First-principles data

| crystal | space group | method | remark | result |
|---|---|---|---|---|
| tetragonal zircon BiVO4 | I41/amd | r²SCANh | - | total magnetic moment per formula unit 0.00 μB |
| P4TeS4 | P21 | r²SCAN+D4 | - | total spin moment 0.00 μB per formula unit |
| titanium zirconium molybdenum telluride (Ti2ZrMoTe8) | P2/m | mBEEF | another spin order may be lower | magnetic moment per formula unit 2.32 μB |
| InGe2Te3 | Immm | r²SCAN+rVV10 | - | total magnetic moment 0.00 μB per formula unit |
| ScHf2Ir2PtSb3 | P3m1 | DFT (r2SCAN) | - | total spin moment per formula unit 0.00 μB |
| HfMnZn2 intermetallic | Fm-3m | DFT (r2SCAN) | - | total spin moment per formula unit 3.29 μB |
| CsLuSiS4 | P21 | HSEsol | - | magnetic moment 0.00 μB/formula unit |
| yttrium zirconium nitride (YZr2N3) | I4/mmm | DFT (r2SCAN) | - | total magnetization per formula unit 0.00 μ_B |
| Al54PN53 | R3 | DFT (r2SCAN) | - | total magnetic moment per formula unit 0.00 μB |
| zirconium telluride (Zr2Te3) | R-3 | DFT (r2SCAN) | - | magnetic moment per formula unit 0.00 μB |
| CaF2 | Fm-3m | PBE0 | - | total magnetic moment 0.00 μB/formula unit |
| thallium nickel aluminum fluoride (TlNiAlF6) | P312 | PBEsol+SOC | - | total magnetic moment 2.00 μB/formula unit |
| lutetium hafnium tantalum oxide (LuHf2TaO8) | C2 | DFT (r2SCAN) | - | net magnetisation 0.00 μB per formula unit |
| calcium ruthenium germanide (CaRu2Ge2) | I4/mmm | DFT (r2SCAN) | - | total magnetic moment 0.00 μB/formula unit |
| Ti4NiAu intermetallic | P4/mmm | DFT (r2SCAN) | - | total spin moment per formula unit 0.00 μB |
| chalcopyrite CdSiAs2 | I-42d | SCAN | - | total spin moment 0.00 μB/formula unit |
| Pt8PTe7 | R3m | DFT (r2SCAN) | - | magnetic moment per formula unit 0.00 μB |
| FeCoB | Ima2 | DFT (r2SCAN) | - | total magnetization per formula unit 3.60 μ_B |
| Pb7HTe7 | P1 | r²SCAN+rVV10 | - | magnetic moment per formula unit 0.00 μB |
| EuTl3 | P63/mmc | DFT (r2SCAN) | - | magnetic moment per formula unit 0.00 μB |
| La8CoIn3 | P63mc | DFT (r2SCAN) | - | magnetic moment 0.00 μB per formula unit |
| TlSc3(BO3)4 | R32 | r²SCAN+rVV10 | - | magnetic moment 0.00 μB per formula unit |
| BaTl3 intermetallic | P63/mmc | r²SCAN+rVV10 | - | magnetic moment per formula unit 0.00 μB |
| calcium magnesium copper arsenide (CaMgCu2As2) | R-3m | DFT (r2SCAN) | - | net magnetisation 0.00 μB per formula unit |
| terbium platinum aluminum silicide (Tb2PtAl6Si4) | R-3m | DFT (PBE) | 4f moments left out | net magnetic moment 0.00 μB/formula unit |
| CuMnF4 | Pmc21 | r²SCAN+rVV10 | - | net magnetic moment 0.00 μB/formula unit |
| barium gold oxide (BaAu2O2) | I41/amd | DFT (r2SCAN) | - | net magnetic moment 0.00 μB per formula unit |
| nickel platinum oxide (NiPtO2) | R-3m | r²SCAN+U | - | magnetic moment per formula unit 1.03 μB |
| Mn4GaGe3 | R3 | mBEEF | other calculations of this phase find no net moment | total magnetization per formula unit 10.52 μ_B |
| strontium gadolinium ruthenium phosphide (SrGdRu4P4) | P4/mmm | DFT (r2SCAN) | - | total magnetization per formula unit 0.00 μ_B |
| Hg3IBr5 | Cmc21 | r²SCAN+rVV10 | - | total magnetic moment 0.00 μB/formula unit |
| CrCoPt6 intermetallic | P4mm | r²SCAN-L | - | magnetic moment 0.00 μB per formula unit |